DFT results

BEEF-vdW gives intermetallic Pt2InSn (P4/mmm) a volume of the conventional unit cell of 76.47 Å³ and a number of atoms in the cell of 4. DFT (PBE) gives intermetallic Pd2Sn (P-62m) a unit cell volume (Z = 3) of 157.5 Å³. r2SCAN meta-GGA predicts that Pb4Se3Te (Cmmm) has a unit cell volume of 492.9 Å³ and a number of atoms in the cell of 16. HSE06 hybrid DFT predicts that Li3MgZn2Sb3 (lithium magnesium zinc antimonide) (Imm2) has a volume of the unit cell of 403.7 Å³ and a number of formula units Z of 2. r2SCAN meta-GGA predicts that PbLa2ZnS5 (I4/mcm) has a cell volume V (36 atoms) of 849.2 Å³ and a volume per atom of 23.59 Å³. r2SCAN meta-GGA gives Na3BiPu2S6 (sodium bismuth plutonium sulfide) (C2/m) a cell volume of 574.1 Å³ and a number of formula units Z of 2. DFT (PBEsol) gives L10 NiCu a unit cell volume of 21.49 Å³, a number of formula units Z of 1 and a volume per atom of 10.74 Å³. r2SCAN meta-GGA predicts that intermetallic Ca2NiAg (C2/m) has a cell volume V of 1638 Å³, a number of atoms in the cell of 64 and a volume per atom of 25.59 Å³.